When monoclinic HgIn2SnI4 [C2/m, monoclinic] is calculated with HSE06, the unit cell volume is 642.8 Å³, the number of atoms in the cell is 16 and the volume per atom is 40.18 Å³.
We ran rVV10 on trigonal HfVSe2Te2 [P-3m1, trigonal] and found that its volume of the unit cell (6 atoms) is 154.1 Å³.
We ran PBE on tetragonal Tb12Fe2Cd3 [I4/mmm, tetragonal] and found that its cell volume (Z = 2) is 933.0 Å³.
We ran SevenNet-0 (machine-learned potential) on tetragonal PbZn2Ge2 [I4/mmm, tetragonal] and found that its unit cell volume is 209.6 Å³ and its number of atoms in the cell is 10.